First-principles data

Calculations on sodium indium plutonium fluoride (Na$_{2}$InPuF$_{8}$) in Pmmm with r2SCAN shifted to the HSE06 gap yield a refractive index at long wavelengths of 1.52, an electronic permittivity of 2.30, a refractive index at 589 nm of 1.53, a birefringence at long wavelengths of 0.040, a birefringence at 589 nm of 0.047 and an onset of direct absorption at 1 per μm of 5.11 eV.

Calculations on C$_{16}$H$_{12}$F$_{4}$N$_{2}$ in P2$_{1}$/c with r2SCAN+rVV10 shifted to the HSE06 gap yield a refractive index at 589 nm (at 17° from a) of 1.53, a refractive index at 589 nm (along b) of 1.85 and a refractive index at 589 nm (at 11° from c) of 2.12.

Calculations on La$_{3}$SbSe$_{6}$ (021) in Cmc2$_{1}$ (outermost layer 2 Se, subsurface La, from the bulk band edges) with r2SCAN+rVV10 yield a surface electron affinity of 4.21 eV.

Calculations on the Ba-Ca-Sn compound BaCaSn in Pnma with r2SCAN with spin–orbit coupling (remark: The undoped crystal's own electrons and holes change the coefficient by 10 μV/K or more up to 10¹⁹ per cm³ at 600 K and up to 10²⁰ at 900 K, and the second set's often at heavier doping and lower temperature too. Those values, of which some even have their sign reversed, hang on the gap, and on giving electrons and holes the same relaxation time. r2SCAN usually makes a gap too narrow. HSE06 gives these bands a gap of 0.57 eV) yield a undoped carriers of each sign (300 K) of 2.5e+15 per cm³, a undoped carriers of each sign (600 K) of 7.2e+17 per cm³ and a undoped carriers of each sign (900 K) of 7.4e+18 per cm³.